crystal  symmetry  theory  remark  result
Mn2(AsO4)(OH)  Pnnm  HSE06  -  sizes of the largest moments within atomic spheres (Mn) 4.26 μB
Tl2UBr4F2  C2/m, monoclinic  HSE06  -  sizes of the largest moments within atomic spheres (U) 1.58 μB
Ag4Ni2F9  C2/c, monoclinic  HSE06  -  sizes of the largest moments within atomic spheres (Ni) 1.75 μB; sizes of the largest moments within atomic spheres (Ag) 0.20 μB
ZnCoF4  C2/c  HSE06  -  sizes of the largest moments within atomic spheres (Co) 2.65 μB
Sr3Mn2WO9  P-3m1, trigonal  HSE06  -  sizes of the largest moments within atomic spheres (Mn) 3.49 μB
Ba4PdTaO8  Cmmm, orthorhombic  HSE06  -  sizes of the largest moments within atomic spheres (Pd) 0.64 μB
CsTlRhF6  P312  HSE06  -  sizes of the largest moments within atomic spheres (Rh) 0.58 μB
In5S8  F-43m, cubic  HSE06  -  sizes of the largest moments within atomic spheres (S) 0.19 μB
CsBaTiF6  Imma  HSE06  -  sizes of the largest moments within atomic spheres (Ti) 0.71 μB
SrCaFeNbO6  F-43m, cubic  HSE06  -  sizes of the largest moments within atomic spheres (Fe) 4.04 μB
NaLi2ZnF6  C2/c, monoclinic  HSE06  -  sizes of the largest moments within atomic spheres (Zn) 0.32 μB; sizes of the largest moments within atomic spheres (F) 0.21 μB
Cs2RbCr2Br7  I4/mmm, tetragonal  HSE06  -  sizes of the largest moments within atomic spheres (Cr) 3.61 μB
Ag3Pd3GaO8  C2/m, monoclinic  HSE06  -  sizes of the largest moments within atomic spheres (Pd) 0.59 μB; sizes of the largest moments within atomic spheres (O) 0.15 μB
Li6Mn5O10  Cm, monoclinic  HSE06  -  sizes of the largest moments within atomic spheres (Mn) 4.15 μB
RbTl2UBr6  R3, rhombohedral  HSE06  -  sizes of the largest moments within atomic spheres (U) 2.79 μB
AgCuO2  I4_122, tetragonal  HSE06  -  sizes of the largest moments within atomic spheres (Cu) 0.69 μB; sizes of the largest moments within atomic spheres (Ag) 0.43 μB; sizes of the largest moments within atomic spheres (O) 0.25 μB
LaMn3Rh4O12  Im-3, cubic  HSE06  -  sizes of the largest moments within atomic spheres (Mn) 3.36 μB
CoP4O12  P-1  HSE06  -  sizes of the largest moments within atomic spheres (Co) 3.19 μB; sizes of the largest moments within atomic spheres (O) 0.35 μB
Ba4Al3TiO4(PO4)4F4  P-1, triclinic  HSE06  -  sizes of the largest moments within atomic spheres (O) 0.74 μB; sizes of the largest moments within atomic spheres (Ti) 0.12 μB
Rb2Cd3ScF12  R-3m  HSE06  -  sizes of the largest moments within atomic spheres (F) 0.13 μB
Rb2KMoF6  Fm-3m  HSE06  -  sizes of the largest moments within atomic spheres (Mo) 1.73 μB
PaTe3  P21/m  HSE06  -  sizes of the largest moments within atomic spheres (Pa) 0.71 μB
orthorhombic DyNiO3  -  HSE06  4f moments left out  sizes of the largest moments within atomic spheres (Ni) 1.10 μB
Tm2Mn2O7  Fd-3m  HSE06  4f moments left out  sizes of the largest moments within atomic spheres (Mn) 2.70 μB